Computed values

MnCoSi/Si (111) by r²SCAN with HSE06 band edges (remark: this method failed its lab check) -> Schottky barrier to the conduction band 0.38 eV, Schottky barrier to the valence band 0.73 eV
Ag (111) on an YTaO4 (−111) substrate by r²SCAN+rVV10 with HSE06 band edges -> Schottky barrier to the conduction band 1.70 eV
YSi2 (10-10) (P6/mmm) on LaSF (001) (P4/nmm) by r²SCAN+rVV10 with HSE06 band edges (remark: this method failed a lab check: a barrier's change between two metals on one substrate) -> Schottky barrier to the conduction band 0.00 eV, Schottky barrier to the valence band 2.36 eV
Ba(110) on MgO(001) (rock salt structure) by r²SCAN+rVV10 with HSE06 band edges -> Schottky barrier to the conduction band 2.05 eV
Ni2In/InGaAs2 (001) by r²SCAN with HSE06 band edges (remark: this method failed its lab check) -> Schottky barrier to the conduction band -0.02 eV, Schottky barrier to the valence band 0.54 eV
MoRh3/F-terminated diamond (100) by r²SCAN with HSE06 band edges (remark: this method failed its lab check) -> Schottky barrier to the conduction band 1.25 eV, Schottky barrier to the valence band 4.04 eV
PtGe2/CdSe (0001) by r²SCAN with HSE06 band edges (remark: this method failed a lab check: a barrier's change between two contacts on one III–V crystal; this method failed a lab check: a barrier's change between two nitrides or other such compounds on Si or Ge) -> Schottky barrier to the conduction band 0.41 eV, Schottky barrier to the valence band 1.00 eV
Ga_In at the TiN(001)/InP(001) interface, areal density 1.43 × 10¹⁴ cm⁻² by hybrid DFT (HSE06) (remark: the Fermi level reaches a band edge; an idealized interface; the same calculation in r2SCAN failed its lab check on Si and Ge) -> electron injection barrier at the contact 0.03 eV, valence-band Schottky barrier 1.32 eV
Gd3Si5 on In2AsP(110) by r²SCAN with HSE06 band edges (remark: this method failed a lab check: a barrier's change between two contacts on one III–V crystal; this method failed a lab check: a barrier's change between two nitrides or other such compounds on Si or Ge; 4f levels left out) -> Schottky barrier to the conduction band -0.0925 eV, Schottky barrier to the valence band 0.843 eV
Ni(001) on Ta2O5(110) (B-type pentoxide structure) by r²SCAN+rVV10 with HSE06 band edges -> Schottky barrier to the conduction band 1.88 eV
HoMg (100) (Pm-3m) on SrHCl (001) (P4/nmm) by r²SCAN+rVV10 with HSE06 band edges (remark: this method failed a lab check: a barrier's change between two metals on one substrate; 4f levels left out) -> Schottky barrier to the conduction band 0.66 eV, Schottky barrier to the valence band 4.38 eV
N substituting for Ge or Si at the C49-TiSi2(010)/Si0.5Ge0.5(001) interface, areal density 1.62 × 10¹⁴ cm⁻² by DFT (r2SCAN) (remark: another sort of site lies lower; an idealized interface; this method failed its lab check) -> electron injection barrier at the contact 0.37 eV, valence-band Schottky barrier 0.22 eV
Er/Cd2SeTe (001) by r²SCAN with HSE06 band edges (remark: this method failed a lab check: a barrier's change between two contacts on one III–V crystal; this method failed a lab check: a barrier's change between two nitrides or other such compounds on Si or Ge; 4f levels left out) -> Schottky barrier to the conduction band -0.22 eV, Schottky barrier to the valence band 1.31 eV
C49-TiSi2 on In2AsP(001) by r²SCAN with HSE06 band edges (remark: this method failed a lab check: a barrier's change between two contacts on one III–V crystal; this method failed a lab check: a barrier's change between two nitrides or other such compounds on Si or Ge) -> Schottky barrier to the conduction band -0.0246 eV, Schottky barrier to the valence band 0.775 eV
MgIn/4H-SiC (000-1) by r²SCAN with HSE06 band edges (remark: this method failed its lab check) -> Schottky barrier to the conduction band 1.26 eV, Schottky barrier to the valence band 1.88 eV
TiS/α-Ga2O3 (0001) by r²SCAN with HSE06 band edges (remark: this method failed its lab check) -> Schottky barrier to the conduction band 0.08 eV, Schottky barrier to the valence band 4.54 eV